Computed values

crystal; symmetry; method; result
Ag2HgSiS2Se2; No. 42; r2SCAN meta-GGA; volume 24.1 Å³ per atom
double perovskite Cs2LiGdCl6; -; HSE06 hybrid DFT; calculated least direct gap 6.13 eV